{"formula": "Tm2Ni2In", "sg": "Cmmm", "xc": "r²SCAN", "plasma energy ħω_p [eV]": 4.63, "√⟨v_F²⟩ [×10⁵ m/s]": 5.72, "ρλ [×10⁻¹⁶ Ω m²]": 13.8, "smallest principal plasma frequency [eV]": 2.88, "maximum plasma frequency [eV]": 5.45, "figure of merit ρλ along the optimal transport axis [×10⁻¹⁶ Ω m²]": 9.91}